[r2SCAN] FrLiNd2O4 in Cmcm, no. 63: hole mass parallel to the c-axis = 2.6 m_e, m_h* (∥ a) = 6.4 m_e, effective mass of holes in the b direction = 19 m_e
[r2SCAN+U+rVV10] KCoMnCl5 in C2/c: hole mass parallel to the c-axis = 2.5 m_e, effective mass of holes in the b direction = 9.9 m_e, m_h* (⊥ bc plane) = 20 m_e
[r2SCAN+rVV10] K5TlBr6 in C2/m, no. 12: hole effective mass m_h* at 6° to the [101] axis = 2.7 m_e, hole effective mass m_h* at 6° to the [10−1] axis = 9.0 m_e, effective mass of holes in the b direction = 13 m_e
[r2SCAN] CdGaAlS4 in I-4, no. 82: m_h* (ab plane) = 2.6 m_e, hole mass parallel to the c-axis = 1.9 m_e
[r2SCAN+rVV10] SrAgTaS4 in P21/m, no. 11: hole eff. mass (14° from bc-plane normal) = 0.90 m_e, effective mass of holes in the b direction = 3.1 m_e, hole effective mass at 14° from the c axis = 4.2 m_e
[r2SCAN] K3NiH5 in P4/mbm, no. 127: m_h* (ab plane) = 30 m_e, hole mass parallel to the c-axis = 26 m_e
[r2SCAN+U] Ca2CoHfO6 in P21/c, no. 14: hole band mass in a direction inclined at 3° to [100] = 5.6 m_e, effective mass of holes in the b direction = 11 m_e, hole effective mass m_h* at 3° from the (001) normal = 13 m_e
[r2SCAN+rVV10] Li2SnI6 in P-31m: m_h* (ab plane) = 1.2 m_e, hole mass parallel to the c-axis = 2.7 m_e
[r2SCAN+U] SrAcMo2O8 in I-4m2, no. 119: m_h* (ab plane) = 6.8 m_e, hole mass parallel to the c-axis = 20 m_e
[r2SCAN] Na2ZnTi3O8 in R3m: m_h* (ab plane) = 1.3 m_e
[r2SCAN+rVV10] CsZnScS3 in Cmcm, no. 63: m_h* (∥ a) = 0.33 m_e, hole mass parallel to the c-axis = 1.4 m_e, effective mass of holes in the b direction = 9.0 m_e
[r2SCAN] lutetium orthotantalate (LuTaO4) in I41/a, no. 88: m_h* (ab plane) = 2.1 m_e, hole mass parallel to the c-axis = 6.7 m_e